DFT results

[DFT-HSE06] ordered BaAg2Sn1.5Ge0.5 (No. 38): unit cell volume (20 atoms) = 523.0 Å³, volume per atom = 26.15 Å³
[r2SCAN+rVV10] WNiAs2 (No. 194): unit cell volume = 120.5 Å³, number of atoms in the cell = 8, volume per atom = 15.06 Å³
[MACE-MPA-0 (machine-learned potential)] Pd2Pt2SiGe3 (No. 6): unit cell volume = 129.6 Å³, number of formula units Z = 1
[DFT-PBEsol] ZnTi2N (No. 194): unit cell volume = 102.2 Å³, number of atoms in the cell = 8
[DFT-PBEsol] Al3Cu2Ni (No. 42): unit cell volume = 320.7 Å³, number of formula units Z = 4
[PET-OMat-S (machine-learned potential)] Ta2TiSi2 (No. 127): unit cell volume = 155.9 Å³, number of formula units Z = 2
[r2SCAN+rVV10] TiNa2S3 (No. 12): unit cell volume = 460.6 Å³, number of atoms in the cell = 24
[revPBE] ordered MgS0.5Se0.5 (No. 156): unit cell volume = 102.1 Å³, number of atoms in the cell = 4
[DFT-PBE] cubic CaSiO3 perovskite: unit cell volume = 46.90 Å³, number of formula units Z = 1
[DFT-HSE06] CdSO4 (No. 63): unit cell volume (Z = 4) = 322.6 Å³
[DFT-PBEsol] PbGeSeTe (R3m): unit cell volume (hexagonal axes, 12 atoms) = 327.5 Å³, volume per atom = 27.29 Å³
[SevenNet-l3i5 (machine-learned potential)] fluorite-type CoSi2 (No. 225): unit cell volume = 154.6 Å³, number of formula units Z = 4
[DFT-r2SCAN] Y3InAl3 (C2/m): unit cell volume = 685.2 Å³, number of atoms in the cell = 28
[r2SCAN+D4] LuLiC (No. 216): unit cell volume = 166.2 Å³, number of formula units Z = 4
[PBE+D3(BJ)] ZnMgO2 (No. 160): unit cell volume (hexagonal axes) = 290.3 Å³, number of formula units Z = 6
[r2SCAN+rVV10] TiCuCsSeS2 (No. 63): unit cell volume (24 atoms) = 555.8 Å³, volume per atom = 23.16 Å³
[DFT-r2SCAN] Pt6CrSb (No. 123): unit cell volume = 125.9 Å³, number of atoms in the cell = 8
[DFT-PBEsol] Mg4TeO7 (No. 216): unit cell volume = 636.0 Å³, number of formula units Z = 4, volume per atom = 13.25 Å³
[DFT (LDA)] Cu4C2N3F3 (No. 189): unit cell volume = 146.4 Å³, number of atoms in the cell = 12
[DFT-PBEsol] elpasolite NiNaRb2F6 (remark: doubtful): unit cell volume (40 atoms) = 578.1 Å³
[MACE-MPA-0 (machine-learned potential)] Ag6AsPO8 (P23): unit cell volume (16 atoms) = 237.6 Å³
[DFT-PBEsol] Ni5CoPtMn (No. 123): unit cell volume (8 atoms) = 90.19 Å³, volume per atom = 11.27 Å³
[DFT-PBEsol] Pb2TlKCl6 (No. 146): unit cell volume (hexagonal axes, Z = 3) = 978.7 Å³
[r2SCAN+D4] tetragonal BiOCl: unit cell volume = 112.3 Å³, number of formula units Z = 2
[r2SCAN+rVV10] Be2NaRbO3 (No. 33): unit cell volume (28 atoms) = 375.2 Å³
[r2SCAN+U+rVV10] V3TeI7 (No. 8): unit cell volume (22 atoms) = 730.4 Å³
[PET-OMAD-S+D3(BJ) (machine-learned potential)] SnHfGe4Si2O16 (No. 12): unit cell volume (Z = 2) = 459.7 Å³
[PET-MAD-S 1.6 (machine-learned potential)] Ba3SSe2 (No. 164): unit cell volume = 212.0 Å³, number of atoms in the cell = 6
[PET-OMAD-S (machine-learned potential)] zinc-blende CdSe (F-43m): unit cell volume (8 atoms) = 225.2 Å³
[DFT-PBEsol] GaIn3As4 (No. 156): unit cell volume = 214.5 Å³, number of formula units Z = 1, volume per atom = 26.81 Å³
[DFT (LDA)] anti-CdI2-type Ti2O (No. 164): unit cell volume = 34.80 Å³, number of formula units Z = 1
[DFT-PBE] NbTaNa2O6 (No. 123): unit cell volume = 125.8 Å³, number of formula units Z = 1, volume per atom = 12.58 Å³